{"compound": "La₆PtSe₃S₂", "space_group": "C2/m, no. 12", "method": "r2SCAN+rVV10", "N(EF) with SOC [per eV per atom]": 0.45}
{"compound": "Cs₃Sc₂PaSe₆", "space_group": "C2/m, no. 12", "method": "r2SCAN+rVV10", "N(EF) with SOC [per eV per atom]": 0.51}